[DFT-r2SCAN] orthorhombic Ti₃Nb₂Sn in Cmmm: mean Bader effective charge QB of Ti = 0.85 e, mean Bader effective charge QB of Nb = -0.63 e, mean Bader effective charge QB of Sn = -1.29 e